Q: What does HSE06 give for NaBiNb2O7 (space group P212121)?
A: The volume of the unit cell (44 atoms) is 644.2 Å³.

Task: estimate the HSEsol result for Ti₃MoNi₂ (space group No. 123).
Answer: cell volume V (Z = 1) 82.55 Å³

Task: estimate the r2SCAN result for Bi₂SSe₂ (space group No. 58).
Answer: cell volume V 304.5 Å³ and number of formula units Z 2

Q: What does MACE-MPA-0 (machine-learned potential) give for Nb₂RhCo₃ (space group No. 166)?
A: The unit cell volume (hexagonal axes, 18 atoms) is 242.2 Å³ and the volume per atom is 13.45 Å³.

Task: estimate the HSE06 result for Cu2B2S3Se (space group Pc).
Answer: unit cell volume 236.7 Å³ and number of formula units Z 2

Q: What does revTPSS give for zinc-blende Si₀.₅Ge₀.₅?
A: The cell volume V is 172.3 Å³ and the number of atoms in the cell is 8.

Q: What does HSE06 give for ordered SnSe₀.₂Te₀.₈ (space group No. 12)?
A: The unit-cell volume is 621.6 Å³, the number of atoms in the cell is 20 and the volume per atom is 31.08 Å³.

Q: What does PET-OMat-S (machine-learned potential) give for Ca₂AuAs (space group No. 225)?
A: The volume of the unit cell (Z = 4) is 387.3 Å³.

Task: estimate the r2SCAN result for InZr₃N₄ (space group No. 166).
Answer: cell volume (hexagonal axes) 294.5 Å³, number of atoms in the cell 24 and volume per atom 12.27 Å³

Task: estimate the r2SCAN+rVV10 result for Cr₂Cu₂SbS₆ (space group No. 12).
Answer: unit cell volume (22 atoms) 462.7 Å³ and volume per atom 21.03 Å³

Task: estimate the PET-OMat-S+D3(BJ) (machine-learned potential) result for monoclinic aluminum orthoniobate.
Answer: unit cell volume 288.8 Å³ and number of formula units Z 4

Q: What does PBEsol give for In₂NP (space group No. 26)?
A: The cell volume V (8 atoms) is 159.5 Å³ and the volume per atom is 19.93 Å³.